HfVGe (101) surface in P4/nmm, outermost layer half a plane of Hf, subsurface Hf
functional: r2SCAN
work function φ: 3.46 eV

Hf3Ni4Sb4 (001) surface in I-42m, outermost layer half a plane of Ni, subsurface Sb
functional: r2SCAN
work function φ: 3.83 eV

YMgAg (10-10) surface in P-62m, outermost layer YMgAg, subsurface Mg
functional: r2SCAN
work function φ: 3.40 eV

V2FePt6 in P-62m, (10-10) surface, 6.4 Å film
functional: HSE06
remark: not the ground state
work function φ: 4.89 eV

V4As3 (20-1) surface in C2/m, outermost layer half a plane of V, subsurface VAs
functional: r2SCAN
work function φ: 3.99 eV

Ta2Be3 (061) surface in Cmcm
functional: r2SCAN
work function φ: 4.90 eV

Fe2CoAl (111) surface in P4/nmm
functional: r2SCAN
work function φ: 4.28 eV

L21 ScPt2In (110) surface, 6.9 Å thick
functional: r2SCAN+SOC
work function φ: 4.28 eV